Simulation summary

Crystal; Symmetry; Method; Result
Ti4AuZn; P4/mmm; r2SCAN; "nearest neighbours (Ti–Zn) 2.74 Å; nearest neighbours (Ti–Ti) 2.81 Å; nearest neighbours (Ti–Au) 2.85 Å"
Ta3Nb3Au; P-1; r2SCAN; "nearest neighbours (Ta–Nb) 2.78 Å; nearest neighbours (Nb–Nb) 2.81 Å; nearest neighbours (Ta–Au) 2.81 Å"
K2NaLaF6; P21/c; r2SCAN; "nearest neighbours (Na–F) 2.31 Å; nearest neighbours (La–F) 2.32 Å; nearest neighbours (K–F) 2.64 Å"
Rb2CdCrCl6; I4/mmm; r2SCAN+U+rVV10; "nearest neighbours (Cr–Cl) 2.40 Å; nearest neighbours (Cd–Cl) 2.51 Å; nearest neighbours (Rb–Cl) 3.57 Å"
Cs2RbCdF5; Immm; r2SCAN; "nearest neighbours (Cd–F) 2.20 Å; nearest neighbours (Cs–F) 2.92 Å; nearest neighbours (Rb–F) 3.19 Å"
Y2Co15Cu2; R-3m; r2SCAN; "nearest neighbours (Co–Co) 2.36 Å; nearest neighbours (Cu–Cu) 2.37 Å; nearest neighbours (Y–Cu) 2.90 Å"
LaInTeO6; P-31c; r2SCAN; "nearest neighbours (Te–O) 1.93 Å; nearest neighbours (In–O) 2.16 Å; nearest neighbours (La–O) 2.46 Å"
SrNiP2; Cmcm; r2SCAN; "nearest neighbours (Ni–P) 2.30 Å; nearest neighbours (Sr–P) 3.08 Å"
MgPd4Bi; C2/m; r2SCAN; "nearest neighbours (Mg–Pd) 2.77 Å; nearest neighbours (Pd–Pd) 2.77 Å; nearest neighbours (Pd–Bi) 2.86 Å"
Ti5IrPd4; P4/mmm; r2SCAN; "nearest neighbours (Ti–Ir) 2.68 Å; nearest neighbours (Ti–Pd) 2.77 Å"
Fe2GaO4; C2/c; r2SCAN+U; "nearest neighbours (Ga–O) 1.86 Å; nearest neighbours (Fe–O) 2.03 Å"
Cu3GaTe4; Pmn21; r2SCAN+rVV10; "nearest neighbours (Cu–Te) 2.52 Å; nearest neighbours (Ga–Te) 2.63 Å"
MgNbRu2; Fm-3m; r2SCAN; "nearest neighbours (Mg–Ru) 2.70 Å; nearest neighbours (Nb–Ru) 2.70 Å"
C17H13BrO2Se; P-1; r2SCAN+rVV10; "nearest neighbours (C–H) 1.08 Å; nearest neighbours (C–O) 1.35 Å; nearest neighbours (C–C) 1.37 Å; nearest neighbours (O–Se) 1.66 Å; nearest neighbours (C–Br) 1.91 Å"
BaCeMnN4; P21/m; r2SCAN; "nearest neighbours (Mn–N) 1.68 Å; nearest neighbours (Ce–N) 2.38 Å; nearest neighbours (Ba–N) 2.84 Å"
RbMnSn2I8; P-1; r2SCAN+U+rVV10; "nearest neighbours (Mn–I) 2.79 Å; nearest neighbours (Sn–I) 2.91 Å; nearest neighbours (Rb–I) 3.64 Å"